DFT results

[r²SCAN] NbS2Sn (space group No. 187): Fermi-level DOS projected onto Sn 5s orbitals (per eV per Sn atom) = 0.065, Fermi-level DOS projected onto Sn 5p orbitals (per eV per Sn atom) = 0.29, Fermi-level DOS projected onto Nb 4d orbitals (per eV per Nb atom) = 0.44, Fermi-level DOS projected onto S 3p orbitals (per eV per S atom) = 0.081
[r2SCAN+rVV10] La4AsP2Te (space group P2/m): Fermi-level DOS projected onto La 5d orbitals (per eV per La atom) = 0.40, Fermi-level DOS projected onto La 4f orbitals (per eV per La atom) = 0.054, Fermi-level DOS projected onto As 4s orbitals (per eV per As atom) = 0.001, Fermi-level DOS projected onto As 4p orbitals (per eV per As atom) = 0.077, Fermi-level DOS projected onto P 3p orbitals (per eV per P atom) = 0.056, Fermi-level DOS projected onto Te 5s orbitals (per eV per Te atom) = 0.001
[r²SCAN] CaPd2Si2 (space group No. 139): Fermi-level DOS projected onto Ca 3d orbitals (per eV per Ca atom) = 0.44, Fermi-level DOS projected onto Pd 4d orbitals (per eV per Pd atom) = 0.37, Fermi-level DOS projected onto Si 3p orbitals (per eV per Si atom) = 0.53
[r2SCAN+rVV10] CaSbY (space group No. 139): Fermi-level DOS projected onto Ca 3d orbitals (per eV per Ca atom) = 0.40, Fermi-level DOS projected onto Y 4d orbitals (per eV per Y atom) = 0.93, Fermi-level DOS projected onto Sb 5s orbitals (per eV per Sb atom) = 0.005, Fermi-level DOS projected onto Sb 5p orbitals (per eV per Sb atom) = 0.061
[r2SCAN+rVV10] NiSbTe3 (space group No. 12): Fermi-level DOS projected onto Ni 3d orbitals (per eV per Ni atom) = 0.64, Fermi-level DOS projected onto Sb 5s orbitals (per eV per Sb atom) = 0.042, Fermi-level DOS projected onto Sb 5p orbitals (per eV per Sb atom) = 0.30, Fermi-level DOS projected onto Te 5s orbitals (per eV per Te atom) = 0.028, Fermi-level DOS projected onto Te 5p orbitals (per eV per Te atom) = 0.46
[r²SCAN] Hf2LaRh2 (space group No. 139): Fermi-level DOS projected onto La 5d orbitals (per eV per La atom) = 1.11, Fermi-level DOS projected onto La 4f orbitals (per eV per La atom) = 0.086, Fermi-level DOS projected onto Hf 5d orbitals (per eV per Hf atom) = 0.95, Fermi-level DOS projected onto Rh 4d orbitals (per eV per Rh atom) = 0.22
[r²SCAN] Pt3Sc7 (space group No. 186): Fermi-level DOS projected onto Sc 3d orbitals (per eV per Sc atom) = 1.35, Fermi-level DOS projected onto Pt 5d orbitals (per eV per Pt atom) = 0.15
[r²SCAN] CoGa3Ge2Hf3 (space group No. 189): Fermi-level DOS projected onto Hf 5d orbitals (per eV per Hf atom) = 0.76, Fermi-level DOS projected onto Co 3d orbitals (per eV per Co atom) = 0.45, Fermi-level DOS projected onto Ga 4s orbitals (per eV per Ga atom) = 0.019, Fermi-level DOS projected onto Ga 4p orbitals (per eV per Ga atom) = 0.12, Fermi-level DOS projected onto Ge 4s orbitals (per eV per Ge atom) = 0.013, Fermi-level DOS projected onto Ge 4p orbitals (per eV per Ge atom) = 0.066
[r²SCAN] CuGa2Sr2Zn (space group No. 72): Fermi-level DOS projected onto Sr 4d orbitals (per eV per Sr atom) = 0.55, Fermi-level DOS projected onto Cu 3d orbitals (per eV per Cu atom) = 0.15, Fermi-level DOS projected onto Zn 3d orbitals (per eV per Zn atom) = 0.017, Fermi-level DOS projected onto Ga 4s orbitals (per eV per Ga atom) = 0.031, Fermi-level DOS projected onto Ga 4p orbitals (per eV per Ga atom) = 0.76
[r²SCAN] BiCLa4Sn (space group No. 63): Fermi-level DOS projected onto Bi 6p orbitals (per eV per Bi atom) = 0.060
[r²SCAN] AuPd6SbSr2 (space group No. 12): Fermi-level DOS projected onto Sr 4d orbitals (per eV per Sr atom) = 0.17, Fermi-level DOS projected onto Pd 4d orbitals (per eV per Pd atom) = 0.24, Fermi-level DOS projected onto Au 5d orbitals (per eV per Au atom) = 0.074, Fermi-level DOS projected onto Sb 5s orbitals (per eV per Sb atom) = 0.061, Fermi-level DOS projected onto Sb 5p orbitals (per eV per Sb atom) = 0.61
[r²SCAN] Cu10HfSr (space group No. 47): Fermi-level DOS projected onto Sr 4d orbitals (per eV per Sr atom) = 0.46, Fermi-level DOS projected onto Hf 5d orbitals (per eV per Hf atom) = 1.50, Fermi-level DOS projected onto Cu 3d orbitals (per eV per Cu atom) = 0.14
[r²SCAN] FeNb2W (space group No. 123): Fermi-level DOS projected onto Nb 4d orbitals (per eV per Nb atom) = 0.65, Fermi-level DOS projected onto W 5d orbitals (per eV per W atom) = 0.47, Fermi-level DOS projected onto Fe 3d orbitals (per eV per Fe atom) = 0.61
[r²SCAN] V3C2 (space group P21/m): Fermi-level DOS projected onto V 3d orbitals (per eV per V atom) = 1.01, Fermi-level DOS projected onto C 2p orbitals (per eV per C atom) = 0.071
[r2SCAN+rVV10] CrNbS4 (space group No. 10): Fermi-level DOS projected onto Cr 3d orbitals (per eV per Cr atom) = 0.089, Fermi-level DOS projected onto Nb 4d orbitals (per eV per Nb atom) = 0.14, Fermi-level DOS projected onto S 3p orbitals (per eV per S atom) = 0.12
[r²SCAN] La10Ga3Ge3 (space group P-62m): Fermi-level DOS projected onto La 5d orbitals (per eV per La atom) = 0.57, Fermi-level DOS projected onto La 4f orbitals (per eV per La atom) = 0.069, Fermi-level DOS projected onto Ga 4s orbitals (per eV per Ga atom) = 0.015, Fermi-level DOS projected onto Ga 4p orbitals (per eV per Ga atom) = 0.53, Fermi-level DOS projected onto Ge 4s orbitals (per eV per Ge atom) = 0.011, Fermi-level DOS projected onto Ge 4p orbitals (per eV per Ge atom) = 0.25
[r²SCAN] CeCrOS2 (space group No. 12): Fermi-level DOS projected onto Ce 5d orbitals (per eV per Ce atom) = 0.024, Fermi-level DOS projected onto Ce 4f orbitals (per eV per Ce atom) = 1.99, Fermi-level DOS projected onto Cr 3d orbitals (per eV per Cr atom) = 0.14, Fermi-level DOS projected onto O 2p orbitals (per eV per O atom) = 0.005, Fermi-level DOS projected onto S 3p orbitals (per eV per S atom) = 0.031
[r²SCAN] Mg5Y4Zr (space group No. 123): Fermi-level DOS projected onto Y 4d orbitals (per eV per Y atom) = 1.33, Fermi-level DOS projected onto Zr 4d orbitals (per eV per Zr atom) = 0.88
[r²SCAN] Mo3NiS4 (space group No. 2): Fermi-level DOS projected onto Ni 3d orbitals (per eV per Ni atom) = 0.67, Fermi-level DOS projected onto Mo 4d orbitals (per eV per Mo atom) = 0.45, Fermi-level DOS projected onto S 3p orbitals (per eV per S atom) = 0.16
[r²SCAN] AuGaMg (space group No. 189): Fermi-level DOS projected onto Au 5d orbitals (per eV per Au atom) = 0.062, Fermi-level DOS projected onto Ga 4s orbitals (per eV per Ga atom) = 0.060, Fermi-level DOS projected onto Ga 4p orbitals (per eV per Ga atom) = 0.42
[r²SCAN] B4Mn5Y2 (space group No. 69): Fermi-level DOS projected onto Y 4d orbitals (per eV per Y atom) = 0.41, Fermi-level DOS projected onto Mn 3d orbitals (per eV per Mn atom) = 0.59, Fermi-level DOS projected onto B 2p orbitals (per eV per B atom) = 0.12
[r²SCAN] ZnAl7 (space group Fm-3m): Fermi-level DOS projected onto Zn 3d orbitals (per eV per Zn atom) = 0.016, Fermi-level DOS projected onto Al 3p orbitals (per eV per Al atom) = 0.20
[r²SCAN] CuGa2LaPt (space group No. 129): Fermi-level DOS projected onto La 5d orbitals (per eV per La atom) = 1.00, Fermi-level DOS projected onto La 4f orbitals (per eV per La atom) = 0.079, Fermi-level DOS projected onto Pt 5d orbitals (per eV per Pt atom) = 0.35, Fermi-level DOS projected onto Cu 3d orbitals (per eV per Cu atom) = 0.14, Fermi-level DOS projected onto Ga 4s orbitals (per eV per Ga atom) = 0.039, Fermi-level DOS projected onto Ga 4p orbitals (per eV per Ga atom) = 0.43
[r²SCAN] Co2Ge3Ho3 (space group No. 63): Fermi-level DOS projected onto Ho 5d orbitals (per eV per Ho atom) = 0.30, Fermi-level DOS projected onto Co 3d orbitals (per eV per Co atom) = 0.52, Fermi-level DOS projected onto Ge 4s orbitals (per eV per Ge atom) = 0.011, Fermi-level DOS projected onto Ge 4p orbitals (per eV per Ge atom) = 0.16